Computed values

RhTe(10-10) on top of LaMg3(100); r2SCAN+rVV10; work of separation W_sep: 2.19 J/m²; shortest nearest-neighbour distance across the interface: 2.68 Å; work function difference (RhTe minus LaMg3): 1.60 eV